Simulation summary

trigonal Sn₃Ag₅Au₄ (P3m1)
functional: vdW-DF-cx
conventional cell volume (12 atoms): 229.3 Å³

triclinic ordered Mo₀.₂₅W₀.₇₅SSe (P1)
functional: rVV10
conventional cell volume (12 atoms): 239.7 Å³
volume per atom: 19.98 Å³

B1 YP
functional: r²SCAN+rVV10
conventional cell volume: 182.0 Å³
number of formula units Z: 4
volume per atom: 22.75 Å³

cubic CdSe (F4̄3m)
functional: PBEsol
conventional cell volume: 225.9 Å³
number of atoms in the cell: 8

orthorhombic Ru₁₁MnC₄ (Amm2)
functional: PBE
conventional cell volume: 374.1 Å³
number of formula units Z: 2

CV2 (P-3m1)
functional: LDA
conventional cell volume: 31.17 Å³
number of formula units Z: 1
volume per atom: 10.39 Å³

trigonal TiBaTeO₆ (P312)
functional: HSE06
conventional cell volume (Z = 1): 135.5 Å³

monoclinic AcIBr₂ (P2₁/m)
functional: rev-vdW-DF2
conventional cell volume: 282.9 Å³
number of formula units Z: 2